Calculated properties

Calculations on BiGa2O4 (space group I41/amd) with DFT-r2SCAN yield a plasma energy (minimum over polarisation directions) of 0.24 eV, a second-largest principal plasma energy ħω_p as a fraction of the largest of 1, a total solar absorptance of a smooth, flat surface of 55 %, a luminous transmittance in daylight (10 nm film) of 96 %, a −ε′/ε″ (633 nm) of 0.00 and a spectral reflectance at 633 nm of 47 %. Calculations on ZnCuLi4Si2 (space group P-4m2, No. 115) with DFT-r2SCAN yield a plasma energy (minimum over polarisation directions) of 5.35 eV, a second-largest principal plasma energy ħω_p as a fraction of the largest of 1, a total solar absorptance of a smooth, flat surface of 43 %, a luminous transmittance in daylight (10 nm film) of 73 %, a −ε′/ε″ (633 nm) of 0.00 and a spectral reflectance at 633 nm of 11 %.